| Crystal | Space group | System | Theory | Remark | Result | experimental value |
|---|---|---|---|---|---|---|
| MgLi8Ge | P-4m2, No. 115 | - | PBE | - | density 1.38 g/cm³; energy above competing phases 27 meV/atom; cohesive energy 1.95 eV/atom; states at Fermi level 0.35 per eV per atom | - |
| SbIn | Pm-3m, No. 221 | lattice fixed to that of RhIn | PBEsol | - | mean distance to the nearest neighbour 2.762 Å; mean distance from the Sb site to its 8 nearest neighbours 2.762 Å | - |
| half-Heusler NiTiSb | - | - | r2SCAN | - | density 7.34 g/cm³; cohesive energy 4.51 eV/atom; states at Fermi level 0.94 per eV per atom | - |
| Li3Ir | Fm-3m | - | r2SCAN | - | density 6.80 g/cm³; cohesive energy 2.89 eV/atom; states at Fermi level 0.162 per eV per atom | - |
| TaInS2 | P-6m2, No. 187 | - | r2SCAN+rVV10 | - | width of the hyperbolic range of photon energy 0.21 eV; chroma C* 6; lightness L* 68; redness a* 3; yellowness b* 6; least plasma energy over polarisations 2.91 eV | - |
| BeSiO3 | Ibam, No. 72 | - | HSE06 | - | calculated least direct gap 7.73 eV | - |
| Mn2MoB4 | Immm, No. 71 | - | PBE | - | density 6.94 g/cm³; energy above competing phases 5 meV/atom; cohesive energy 6.05 eV/atom; states at Fermi level 0.31 per eV per atom | - |
| beryllium diboride | R3m, No. 160 | - | PBEsol | - | energy of formation -0.01 eV/atom | BeB2 (phase not stated): formation enthalpy -15.5 kcal/mol (298 K) |
| CdRb2SiTe4 | I-42m, No. 121 | - | r2SCAN+rVV10 | without LO-TO splitting | top optical phonon 342 cm-1 | - |
| CaMg2Bi2 | P-3m1 | (11-20) surface, 4.7 Å film | HSE06@PBE | - | calculated smallest direct gap 1.690 eV | - |
| CuKSe | P6_3/mmc, No. 194 | - | HSE06 | - | calculated least direct gap 1.30 eV; density 4.08 g/cm³; energy above competing phases -24 meV/atom | - |
| ThIn | Pbcm | - | r2SCAN | - | net moment 0.00 μB/atom | - |
| silicon mononitride | Cmc2_1, No. 36 | - | r2SCAN | - | mean electron mass 0.68 m_e | - |
| TcScCaH6 | F-43m, No. 216 | element: Sc | PBEsol, harmonic | - | lowest optical phonon at Γ (negative if imaginary) by PBEsol 151 cm⁻¹; highest phonon at Γ without the LO shift by PBEsol 1773 cm⁻¹; lowest phonon among the waves that double the cell (negative if imaginary) by PBEsol 104 cm⁻¹; most imaginary phonon (negative, or 0 if there is none) by PBEsol 0 cm⁻¹; top of the phonon spectrum by PBEsol 1774 cm⁻¹; mean phonon frequency by PBEsol 733 cm⁻¹ | - |
| indium bismuthide(1 0 0) slab | P4/nmm, No. 129 | thickness t = 14.7 Å | LDA | - | work function 4.18 eV | - |
| lithium cyanate | Cm, No. 8 | - | PBE | - | shear modulus 11 GPa; Young's modulus 28 GPa | - |